Calculated properties

| formula | space group | case | method | remark | result |
|---|---|---|---|---|---|
| indium bismuth tantalum oxide InBiTa2O8 | P-1 | - | RS-DDH+SOC | - | theoretical band gap 4.65 eV |
| Ag2ZnSiS4 | Pc | Zn vacancy | r²SCAN with HSE06 band edges | further charges may be stable | transition level above valence band (+2/0) 0.24 eV; transition level below conduction band (+2/0) 2.72 eV; transition level above valence band (0/-2) 0.77 eV; transition level below conduction band (0/-2) 2.18 eV |
| Nb-V-W compound NbVW2 | Cmmm | - | r²SCAN | - | volume 15.7 Å³ per atom |
| zinc hafnium oxide ZnHfO3 | R-3c | - | HSE06 | - | theoretical least direct gap 5.31 eV |
| SiGe3 | Cmcm | - | r²SCAN | - | lowest optical phonon at the zone centre (negative if imaginary) 66.71 cm⁻¹; mean lattice thermal conductivity at 300 K 54.90 W/(m K); mean lattice thermal conductivity at 300 K with a single isotope of each element 64.42 W/(m K) |
| nickel sulfide Ni3S2 | Cmcm | - | r²SCAN | - | electrons per atom (filled shells, Ni 3d) 8.8; band centre from the Fermi level (filled shells, Ni 3d) -2.17 eV; electrons per atom (filled shells, S 3p) 4.6; band centre from the Fermi level (filled shells, S 3p) -5.86 eV |
| Sr2Pt6GeP | Pmmn | - | r²SCAN | - | quadrupole coupling size (Ge) 25.2 MHz; highest NQR line (Ge) 4.19 MHz; field gradient Vzz (P) -1.38 ×10²¹ V/m²; field gradient's asymmetry (P) 0.07 |
| Sm-Pt-Ga compound SmPtGa | Pnma | - | r²SCAN | - | field gradient Vzz (Ga) 6.64 ×10²¹ V/m²; field gradient's asymmetry (Ga) 0.22; quadrupole coupling size (Ga) 27.5 MHz; highest NQR line (Ga) 13.8 MHz |